DFT results

MgWAg2 (space group P4/nmm); r2SCAN; unit-cell volume 1372 Å³; number of atoms in the cell 80; volume per atom 17.15 Å³
Sm2Co3C6 (space group Cmmm); PBE; unit-cell volume (Z = 2) 228.6 Å³; volume per atom 10.39 Å³
TaRh2Zn (space group Pmmm); HSE06; unit-cell volume (4 atoms) 58.84 Å³
Li2SiS3 (space group Cc); SevenNet-l3i5 (machine-learned potential); cell volume (24 atoms) 478.3 Å³